Computed values

cubic antiperovskite Li$_3$OI / DFT (PBEsol) / electron band mass 0.33 m0
ScHf$_5$N$_4$ (C2/m, no. 12) / DFT (r2SCAN) / bulk modulus B 202 GPa
IrIn$_4$S (Imma, no. 74) / DFT (r2SCAN) / mean Bader atomic volume of iridium 26.8 Å3 / mean Bader atomic volume of indium 21.8 Å3 / mean Bader atomic volume of sulfur 24.8 Å3
BiAuOTe (P4/nmm, no. 129) / DFT (r2SCAN) / Bi 6s orbital occupancy per atom 1.8 / DOS-weighted average of E − E$_{VBM}$ over occupied Bi 6s states -10.63 eV / Bi 6p orbital occupancy per atom 1.6 / DOS-weighted average of E − E$_{VBM}$ over occupied Bi 6p states -4.87 eV / Au 5d orbital occupancy per atom 9.8 / DOS-weighted average of E − E$_{VBM}$ over occupied Au 5d states -4.27 eV
V2RuC (R-3m) / DFT (r2SCAN) / volume-normalised absorption cross-section of a small spherical particle in water over 400–700 nm 10 μm²/μm³ / volume-normalised absorption cross-section of a small spherical particle in water over 700–1350 nm 2.8 μm²/μm³
SrBiCr$_2$O$_6$ (P1, no. 1) / hybrid DFT (HSE06) / maximum magnitude of the atomic-sphere moment μ(Cr) 2.38 μB
CuAl$_3$P$_2$Se$_2$ (P$\bar{4}$m2, no. 115) / DFT (LDA) / elastic Debye temperature θ$_D$ 387.2 K
La$_2$CoGaO$_6$ (R$\bar{3}$, no. 148), (11$\bar{2}$0) facet / HSE06, as a correction to r²SCAN+rVV10 / surface IP_HSE06 7.26 eV / surface electron affinity (EA) from the HSE06 hybrid functional 3.56 eV